Calculated properties

phonons alone in PBEsol, at 300 K predicts that orthorhombic RhV [Cmmm, No. 65] has an electron mean free path at 300 K of 6.7 nm.

phonons alone in PBEsol, at 300 K predicts that PdTl [P6/mmm] has an electron mean free path at 300 K of 11.5 nm.

phonons alone in PBEsol, at 300 K gives cubic NPbY3 [Pm-3m, No. 221] an electron mean free path at 300 K of 4.2 nm.

phonons alone in PBEsol, at 300 K gives cubic AgCu4Zr [F-43m, No. 216] an electron mean free path at 300 K of 3.9 nm.

phonons alone in PBEsol, at 300 K predicts that hexagonal AlB4Ti3 [P-6m2, No. 187] has an electron mean free path at 300 K of 12.8 nm.

phonons alone in PBEsol, at 300 K predicts that trigonal thorium(II) chloride [P-3m1, No. 164] has an electron mean free path at 300 K of 9.5 nm.

phonons alone in PBEsol, at 300 K gives Li4IrPt3 [P-6m2] an electron mean free path at 300 K of 17.4 nm.